First-principles data

MoPt$_{2}$Se$_{5}$Te (P3m1, no. 156) | rVV10 | unit cell volume 207.1 Å³ | number of atoms in the cell 9
CdSn$_{3}$As$_{2}$ (P3m1, no. 156) | r²SCAN+rVV10 | unit cell volume 183.2 Å³ | number of atoms in the cell 6 | volume per atom 30.54 Å³
Er$_{7}$In$_{9}$O$_{24}$ (R$\bar{3}$, no. 148) | r2SCAN | unit cell volume (hexagonal axes) 1638 Å³ | number of atoms in the cell 120
WSnS4 (Imma) | PET-OMat-S (machine-learned potential) | unit cell volume (Z = 4) 569.0 Å³
Cu$_{15}$B$_{16}$HSe$_{31}$S (P1, no. 1) | r²SCANh | unit cell volume 1071 Å³ | number of formula units Z 1
AlNbMoO$_{7}$ (P2$_{1}$/c, no. 14) | r²SCAN+rVV10 | unit cell volume 431.2 Å³ | number of atoms in the cell 40
Ti$_{3}$C$_{2}$As (P6$_{3}$/mmc, no. 194) | r2SCAN | unit cell volume 146.3 Å³ | number of formula units Z 2
KTbSe$_{2}$ (R$\bar{3}$m, no. 166) | PBE | unit cell volume (hexagonal axes) 357.0 Å³ | number of atoms in the cell 12
Na$_{3}$Ba$_{3}$P$_{2}$Sb (P$\bar{6}$2m, no. 189) | r²SCAN+D3(BJ) | unit cell volume 270.1 Å³ | number of atoms in the cell 9
LuHf$_{2}$TaO$_{8}$ (I$\bar{4}$, no. 82) | r2SCAN | unit cell volume 272.0 Å³ | number of atoms in the cell 24 | volume per atom 11.33 Å³
Mg7Se2Te5 (R3m) | PBE | unit cell volume (hexagonal axes, 42 atoms) 1352 Å³
AgBiF$_{4}$ (I4$_{1}$/amd, no. 141) | PBEsol | unit cell volume 360.3 Å³ | number of atoms in the cell 24
SrCaZnBiAs (Cmc2$_{1}$, no. 36) | PBEsol | unit cell volume 542.5 Å³ | number of formula units Z 4 | volume per atom 27.12 Å³
K$_{5}$TeSe$_{2}$ (I4/m, no. 87) | HSE06+D3 | unit cell volume (32 atoms) 980.2 Å³
Ag$_{12}$Sn$_{2}$BiAs (I4/mmm, no. 139) | PBEsol | unit cell volume (Z = 2) 583.7 Å³
orthorhombic tridymite (SiO$_{2}$) (C222$_{1}$, no. 20) | PBEsol | unit cell volume 369.3 Å³ | number of atoms in the cell 24
TaOs$_{3}$ (P6$_{3}$/mmc, no. 194) | PBE | unit cell volume 242.4 Å³ | number of atoms in the cell 16 | volume per atom 15.15 Å³
CoNi3Te8 (R-3) | r2SCAN | unit cell volume (hexagonal axes, 36 atoms) 774.6 Å³
Cd$_{3}$MnS$_{3}$Se (P4/mmm, no. 123) | vdW-DF2 (remark: not the ground state) | unit cell volume 181.0 Å³ | number of formula units Z 1 | volume per atom 22.63 Å³
PdCrO$_{4}$ (Cmcm, no. 63) | r2SCAN | unit cell volume (24 atoms) 310.6 Å³
Mg$_{3}$V$_{2}$As$_{3}$ (R32, no. 155) | PET-OMat-S (machine-learned potential) | unit cell volume (hexagonal axes) 426.4 Å³ | number of atoms in the cell 24
V$_{2}$SiGe$_{3}$ (Amm2, no. 38) | PBE | unit cell volume 172.7 Å³ | number of formula units Z 2
honeycomb-ordered Na$_{3}$Ni$_{2}$SbO$_{6}$ | r²SCAN+U | unit cell volume (24 atoms) 259.7 Å³
CuCo7 (P4/mmm) | SevenNet-l3i5 (machine-learned potential) | unit cell volume (8 atoms) 88.12 Å³ | volume per atom 11.01 Å³
Cd$_{2}$SSe (P3m1, no. 156) | r2SCAN | unit cell volume 108.6 Å³ | number of formula units Z 1
graphite (C) (P6$_{3}$/mmc, no. 194) | optB88-vdW | unit cell volume (4 atoms) 35.28 Å³ | volume per atom 8.820 Å³
Ga$_{4}$C$_{3}$ (R$\bar{3}$m, no. 166) | PBE | unit cell volume (hexagonal axes) 267.2 Å³ | number of atoms in the cell 21
NpSi (Cmcm, no. 63) | r2SCAN | unit cell volume (16 atoms) 359.5 Å³ | volume per atom 22.47 Å³
Li$_{4}$Sc$_{2}$MgB$_{2}$ (P$\bar{6}$m2, no. 187) | r2SCAN | unit cell volume 164.2 Å³ | number of atoms in the cell 9
Sn$_{2}$Se (P6$_{3}$/mmc, no. 194) | vdW-DF3-opt1 | unit cell volume 157.1 Å³ | number of atoms in the cell 6
LiRhTe$_{2}$ (R$\bar{3}$m, no. 166) | r2SCAN | unit cell volume (hexagonal axes) 276.9 Å³ | number of atoms in the cell 12 | volume per atom 23.07 Å³
Mg$_{2}$ScO$_{2}$(BO$_{3}$) (P2/m, no. 10) | r2SCAN | unit cell volume 180.7 Å³ | number of formula units Z 2 | volume per atom 10.04 Å³